{"compound": "Lu4AsSb2Bi", "space_group": "P2/m", "method": "DFT (PBEsol)", "volume of the unit cell [Å³]": 209.2, "number of atoms in the cell": 8, "volume per atom [Å³]": 26.15}
{"compound": "Bi5SbS9", "space_group": "Cm", "method": "rev-vdW-DF2", "cell volume V (30 atoms) [Å³]": 776.9}
{"compound": "Cu4Al4Te3SeS4", "space_group": "P1", "method": "PET-MAD-S 1.6+D3(BJ) (machine-learned potential)", "unit cell volume [Å³]": 343.8, "number of formula units Z": 1}
{"compound": "alpha-copper(II) pyrovanadate", "method": "DFT (r2SCAN)", "unit-cell volume [Å³]": 1124, "number of atoms in the cell": 88}
{"compound": "MgZn3O4", "space_group": "Amm2", "method": "DFT (PBEsol)", "cell volume V [Å³]": 198.8, "number of formula units Z": 2}
{"compound": "Nb2VB4", "space_group": "Immm", "method": "DFT (PBEsol)", "unit-cell volume [Å³]": 136.5, "number of atoms in the cell": 14}
{"compound": "Ca2Y2CSb2", "space_group": "P-6m2", "method": "PET-MAD-S 1.6 (machine-learned potential)", "unit cell volume [Å³]": 204.3, "number of formula units Z": 1}
{"compound": "orthorhombic Ba2SiO4", "space_group": "Pnma", "method": "MS2", "conventional cell volume (Z = 4) [Å³]": 444.6}
{"compound": "Nb2AlB6", "space_group": "P6/mmm", "method": "DFT (r2SCAN)", "volume of the unit cell [Å³]": 81.18, "number of atoms in the cell": 9, "volume per atom [Å³]": 9.020}
{"compound": "ordered Cs0.5Rb0.5CdF3", "space_group": "P4/mmm", "method": "r2SCAN+rVV10", "cell volume V [Å³]": 172.6, "number of atoms in the cell": 10, "volume per atom [Å³]": 17.26}
{"compound": "Yb3Co4Ge13", "space_group": "Pm-3n", "method": "DFT (r2SCAN)", "unit cell volume (Z = 2) [Å³]": 658.4}
{"compound": "Fe2Ni", "space_group": "Cmme", "method": "optB86b-vdW", "unit-cell volume (Z = 4) [Å³]": 132.4}
{"compound": "cesium aluminate", "space_group": "Fd-3m", "method": "DFT (r2SCAN)", "volume of the unit cell (Z = 8) [Å³]": 536.6}
{"compound": "RhPd", "space_group": "P4/mmm", "method": "vdW-DF2", "unit-cell volume [Å³]": 32.52, "number of atoms in the cell": 2}
{"compound": "BaSnS2", "space_group": "P2_1/m", "method": "DFT (PBEsol)", "volume of the unit cell [Å³]": 226.0, "number of atoms in the cell": 8, "volume per atom [Å³]": 28.25}
{"compound": "dicobalt silicide", "space_group": "Pnma", "method": "SevenNet-l3i5 (machine-learned potential)", "volume of the conventional unit cell (12 atoms) [Å³]": 127.9}
{"compound": "Y2TiSi2", "space_group": "P4/mbm", "method": "DFT (r2SCAN)", "volume of the unit cell [Å³]": 212.7, "number of atoms in the cell": 10}
{"compound": "Ca5(PO4)3F", "space_group": "P63/m", "method": "DFT (LDA)", "cell volume (Z = 2) [Å³]": 495.2, "volume per atom [Å³]": 11.79}
{"compound": "CdMg3S4", "space_group": "P3m1", "method": "SevenNet-0 (machine-learned potential)", "cell volume V [Å³]": 381.9, "number of formula units Z": 2, "volume per atom [Å³]": 23.87}
{"compound": "Ba2HgAs2", "space_group": "Cmc2_1", "method": "PET-OMat-S (machine-learned potential)", "unit cell volume (20 atoms) [Å³]": 673.6, "volume per atom [Å³]": 33.68}
{"compound": "Mg3ZnS4", "space_group": "I-42m", "method": "HSEsol", "volume of the unit cell [Å³]": 345.4, "number of formula units Z": 2, "volume per atom [Å³]": 21.59}
{"compound": "ZrGeO4", "space_group": "I41/amd", "method": "DFT (r2SCAN)", "unit cell volume [Å³]": 282.7, "number of atoms in the cell": 24}
{"compound": "HgMn6O13", "space_group": "P-1", "method": "r2SCAN+U", "conventional cell volume (40 atoms) [Å³]": 492.0, "volume per atom [Å³]": 12.30}
{"compound": "tin(II) sulfide", "space_group": "P-6m2", "method": "AM05", "volume of the conventional unit cell (2 atoms) [Å³]": 48.04}
{"compound": "KBaHgBi", "space_group": "F-43m", "method": "DFT (PBEsol)", "unit cell volume [Å³]": 564.6, "number of formula units Z": 4}
{"compound": "BaSrBiTaO6", "space_group": "Cm", "method": "DFT (r2SCAN)", "conventional cell volume [Å³]": 305.9, "number of formula units Z": 2}
{"compound": "RhZn2Ga", "space_group": "P4/mmm", "method": "DFT (r2SCAN)", "cell volume (4 atoms) [Å³]": 54.89}
{"compound": "L12 VRh3", "method": "DFT (r2SCAN)", "volume of the conventional unit cell (4 atoms) [Å³]": 53.76, "volume per atom [Å³]": 13.44}
{"compound": "SiGe", "space_group": "C2/c", "method": "DFT (PBE)", "unit cell volume (16 atoms) [Å³]": 351.2}
{"compound": "Ba4NiI3", "space_group": "P2/c", "method": "r2SCAN+rVV10", "unit cell volume [Å³]": 681.3, "number of atoms in the cell": 16, "volume per atom [Å³]": 42.58}
{"compound": "Ti5Te", "space_group": "P-62m", "method": "DFT (r2SCAN)", "volume of the unit cell (Z = 1) [Å³]": 105.6}
{"compound": "mercuric selenide", "space_group": "R3m", "method": "Stillinger-Weber (force field)", "cell volume V (hexagonal axes) [Å³]": 675.7, "number of formula units Z": 12, "volume per atom [Å³]": 28.15}